{"compound": "amorphous Zr81Sr19 oxide", "method": "r2SCAN+rVV10", "remark": "a learned potential made the glass; this method failed its lab check; its conductivities tend to be low", "Allen–Feldman thermal conductivity κ_AF at T = 600 K [W/mK]": 1.03}
{"compound": "amorphous 90.7HfO₂·9.3Lu₂O₃", "method": "r2SCAN+rVV10", "remark": "a learned potential made the glass; this method failed its lab check; its conductivities tend to be low", "Allen–Feldman thermal conductivity κ_AF at T = 600 K [W/mK]": 0.949}
{"compound": "amorphous Si75Zr25 oxynitride with 62% N", "method": "r2SCAN+rVV10", "remark": "a learned potential made the glass; this method failed its lab check; its conductivities tend to be low", "Allen–Feldman thermal conductivity κ_AF at T = 100 K [W/mK]": 0.405, "Allen–Feldman thermal conductivity κ_AF at T = 150 K [W/mK]": 0.607, "Allen–Feldman thermal conductivity κ_AF at T = 200 K [W/mK]": 0.761, "Allen–Feldman thermal conductivity κ_AF at T = 250 K [W/mK]": 0.878, "Allen–Feldman thermal conductivity κ_AF at T = 400 K [W/mK]": 1.09, "Allen–Feldman thermal conductivity κ_AF at T = 500 K [W/mK]": 1.16}
{"compound": "amorphous 40.7SnO₂·19.8Ga₂O₃·39.5ZnO", "method": "r2SCAN+rVV10", "remark": "a learned potential made the glass; this method failed its lab check; its conductivities tend to be low", "Allen–Feldman thermal conductivity κ_AF at T = 100 K [W/mK]": 0.453, "Allen–Feldman thermal conductivity κ_AF at T = 150 K [W/mK]": 0.600, "Allen–Feldman thermal conductivity κ_AF at T = 200 K [W/mK]": 0.701, "Allen–Feldman thermal conductivity κ_AF at T = 250 K [W/mK]": 0.771, "Allen–Feldman thermal conductivity κ_AF at T = 400 K [W/mK]": 0.879, "Allen–Feldman thermal conductivity κ_AF at T = 500 K [W/mK]": 0.912}